{"compound": "Cs2SiF6", "space_group": "Fm-3m, no. 225", "method": "r2SCAN", "Cs phonon band center [1/cm]": 62, "Si phonon band center [1/cm]": 558, "F phonon band center [1/cm]": 334}
{"compound": "Ca-Mg-Cu compound CaMgCu2", "space_group": "Pnma, no. 62", "method": "r2SCAN", "CIE L*": 90, "a* coordinate in CIELAB color space": 0.00, "b*": 9, "CIELAB chroma": 9}
{"compound": "Bi2InS4F", "space_group": "C2/m", "system": "holes", "method": "r2SCAN + spin-orbit coupling", "maximum power factor divided by relaxation time at 300 K [×10¹⁰ W/(m K² s)]": 23, "maximum power factor divided by relaxation time at 600 K [×10¹⁰ W/(m K² s)]": 48, "maximum power factor divided by relaxation time at 900 K [×10¹⁰ W/(m K² s)]": 69}
{"compound": "TiCoSi", "space_group": "Pnma", "system": "dilute Cr solute", "method": "r2SCAN", "remark": "it replaces Ti", "heat of solution ΔH_sol at the solubility limit [eV]": 0.10, "volume difference relative to the pure host [Å³ per solute atom]": -2.4, "impurity magnetic moment [μB]": -2.8}
{"compound": "ScBiO2I2", "space_group": "P4mm, no. 99", "method": "HSE06+D3(BJ)", "volume per atom [Å³/atom]": 21.5}
{"compound": "Ni5Pt2", "space_group": "C2/m", "system": "(001) surface, ending in Ni over Ni and Pt", "method": "r2SCAN", "WF [eV]": 4.40}
{"compound": "La-Co-Al compound LaCo2Al", "space_group": "R-3m, no. 166", "system": "same cell size and shape as LaPd2Al", "method": "rSCAN", "net spin moment [μ_B/atom]": 0.80}
{"compound": "La-Mg-Ni-Cu compound La2Mg4NiCu", "space_group": "Amm2, no. 38", "method": "r2SCAN", "CIE L*": 84, "a* coordinate in CIELAB color space": -1, "b*": 4, "CIELAB chroma": 4}